We ran r²SCAN on Sr2Pt4SnSi3 (P-4m2, #115) and found that its colour CIELAB (L*) is 82, its colour CIELAB (a*) is -1, its colour CIELAB (b*) is 7 and its colour CIELAB (C*) is 7.
We ran r2SCAN+rVV10 on Sr2RhSi (R3m) and found that its plasma frequency is 4.27 eV, its rms Fermi velocity is 5.57 ×10⁵ m/s, its resistivity times mean free path is 16.1 ×10⁻¹⁶ Ω m², its lowest plasma frequency is 1.92 eV, its highest plasma frequency is 5.05 eV and its resistivity times mean free path along best axis is 11.9 ×10⁻¹⁶ Ω m².
We ran r²SCAN on Mg2SeS (P-4m2, #115) (remark: signs depend on the cell's orientation) and found that its piezoelectric strain coefficient (d15) is 9.1 pC/N and its piezoelectric strain coefficient (d31) is 4.5 pC/N.
We ran r²SCAN on NbCoRu (P6_3/mmc, #194) and found that its bulk modulus is 249 GPa.
We ran r²SCAN on PaB4 (P4/mbm, #127) and found that its bulk modulus is 226 GPa.
We ran PBEsol+SOC on Mg4Mn4Si3Ge (I4mm, #107) (+1.5% [110] uniaxial strain) (remark: not the ground state) and found that its largest orbital moment on one atom, in size is 0.024 μB.
When V2FePt8 (C2/m, #12) is calculated with r²SCAN, the net magnetic moment is 0.16 μB/atom.
When filled skutterudite LaFe4P12 is calculated with r²SCAN, the elastic constant (C11) is 346 GPa, the elastic constant (C12) is 72.7 GPa and the elastic constant (C44) is 126 GPa.